Crystal & Space group & System & Method & Result \\
\hline
Ru₂Al₃ & I4/mmm, no. 139 & same cell size and shape as W₂Al₃ & DFT-PBEsol & ρλ figure of merit for c-axis transport 49.83 10⁻¹⁶ Ω m² \\
Ba₁₁Ta₄V₄O₃₁ & R3̄m, no. 166 & - & DFT-r2SCAN & density 6.41 g/cm3; decomposition energy (negative if stable) 1 meV/atom; cohesive energy 6.42 eV atom⁻¹ \\